DFT results

formula; space group; case; method; theoretical band gap energy at the crystal face [eV]
NaH2AsO4·H2O; P21/m; (100) face, terminated by half a plane of Na over 2 O; r²SCAN+rVV10; 4.79
LaSi2P6; Cmc21; (010) face, terminated by 3 P over LaP3; r2SCAN; 0.90
K3AsS4; Pnma; (001) face, terminated by half a plane of S over 2 K, KS, 2 S, As, As, 2 S, KS, 2 K and 2 S; r²SCAN+rVV10; 2.53
Rb2CdCl4; I4/mmm; (110) face, terminated by half a plane of Cl over Rb2CdCl2; r²SCAN+rVV10; 3.85
SrZnTeO5; C2/c; (110) surface, ending in SrO over Zn; r2SCAN; 2.29
K2Be(SeO4)2·2H2O; P21/c; (110) face, terminated by OH (out of O3H3) over H (out of SeH), O (out of O2H), OH (out of O2H), Se (out of SeH), O2H2 (out of O3H3) and 2 O; r2SCAN; 4.04
rhombohedral FeF3; -; (11-20) face, terminated by 2 F over F; r²SCAN+U; 3.04
V(PO4)F; C2/c; (110) face, terminated by half a plane of V over O; r²SCAN+U; 0.53